DFT results

Task: estimate the r²SCAN result for Zr6FeCd5 (space group Immm) (at 4 GPa).
Answer: longest distance from Zr to its first shell of neighbours 3.221 Å and change in volume -3.514 %